DFT results

DFT-PBEsol run on Li₆Sb₄S₉ [C2/m] finished: magnetic moment per formula unit = 0.00 μB
r2SCAN+rVV10 run on gold zirconium fluoride AuZrF₆ [P1̄] finished: net moment per formula unit = 0.00 μB